Calculated properties

La2PdAl2 (space group C2/m) by OFR2 => N(E) within ~0.2 eV of E_F 0.807 states/eV per atom
CuV3O8 (space group Cm) by PBEsol+U => maximum thickness-shear-mode (TSM) coupling coefficient k² 9.7 %, maximum effective transverse piezoelectric stress constant of a clamped thin film 1.11 C m⁻², maximum thin-film energy harvesting figure of merit 5.7 GPa